Calculated properties

Calculations on a Li_{Mg} center in clinopyroxene CaGe2MgO6 with r2SCAN with HSE06 band edges yield a transition level below conduction band (+3/+2) of 4.95 eV, a transition level above valence band (0/-1) of 1.52 eV and a transition level below conduction band (0/-1) of 3.65 eV.
With r2SCAN with HSE06 band edges, we obtain for N on S's site in DyPS4 (I41/acd) (site 32g at 0.07 0.0 0.84) (remark: 4f levels left out) a transition level below conduction band (+3/+1) of 2.82 eV, a transition level above valence band (0/-1) of 0.85 eV and a transition level below conduction band (0/-1) of 2.36 eV.
With hybrid DFT (HSE06), we obtain for Fe on Al's site in amorphous AlN (mean over sites) (remark: this method failed its lab check in oxides; a learned potential made the glass) a transition level below conduction band (+1/0) of 2.98 eV, a transition level above valence band (0/-1) of 2.07 eV and a transition level below conduction band (0/-1) of 1.44 eV.